Simulation summary

We ran DFT (r2SCAN) on VRu2Si in Fm-3m (remark: not the ground state) and found that its volume of the unit cell is 206.0 Å³ and its number of formula units Z is 4. We ran DFT (r2SCAN) on Al5 P9 Zn2 in I-4m2 and found that its conventional cell volume (Z = 2) is 639.7 Å³ and its volume per atom is 19.99 Å³. We ran DFT (PBEsol) on Cd5MgS3Te3 in Cm and found that its volume of the conventional unit cell (Z = 2) is 686.5 Å³ and its volume per atom is 28.60 Å³. When B8 Hg6 O15 in C2/c is calculated with r2SCAN+rVV10, the unit cell volume is 1566 Å³, the number of formula units Z is 4 and the volume per atom is 13.50 Å³. We ran LAK on Cs2 F6 Mn1 V1 in Fm-3m and found that its unit cell volume (Z = 4) is 644.6 Å³ and its volume per atom is 16.11 Å³. We ran DFT (PBEsol) on Ca1 Pb1 Sn2 Te4 in Imma and found that its conventional cell volume is 1025 Å³ and its number of atoms in the cell is 32. When SrMn2Co2Al2Ge2 in I4mm is calculated with DFT (r2SCAN), the unit-cell volume is 290.2 Å³, the number of atoms in the cell is 18 and the volume per atom is 16.12 Å³. When Ge1 La3 Tl1 in P63/mmc is calculated with DFT (r2SCAN), the unit cell volume is 311.5 Å³ and the number of atoms in the cell is 10. We ran r2SCAN+D3(BJ) on Ge2 In2 O7 in P21/c and found that its volume of the unit cell (Z = 2) is 280.1 Å³. When C15 MgCu2 is calculated with EAM (force field), the unit cell volume (24 atoms) is 365.0 Å³. We ran DFT (PBEsol) on Fe8 Ir1 in C2/m and found that its unit cell volume is 206.1 Å³ and its number of atoms in the cell is 18. When LaPa2Zn9 in R-3m is calculated with DFT (r2SCAN), the cell volume V (hexagonal axes) is 651.6 Å³, the number of formula units Z is 3 and the volume per atom is 18.10 Å³. We ran DFT (r2SCAN) on Al3 Fe1 La2 in P63/mmc and found that its volume of the unit cell is 259.3 Å³, its number of atoms in the cell is 12 and its volume per atom is 21.61 Å³. We ran SevenNet-l3i5 (machine-learned potential) on Li1 Nb1 O2 in P-6m2 and found that its unit cell volume is 165.3 Å³ and its number of formula units Z is 4. We ran DFT (PBE) on wurtzite-stannite MgCu2SiSe4 and found that its cell volume V is 366.6 Å³, its number of formula units Z is 2 and its volume per atom is 22.91 Å³. We ran AM05 on LaScCu2O4 in P-3m1 and found that its unit cell volume (8 atoms) is 123.8 Å³.